Simulation summary

PBEsol+DMFT run on CoLuOP (space group #129) finished: Sommerfeld coefficient γ = 9.660 mJ/(mol K²)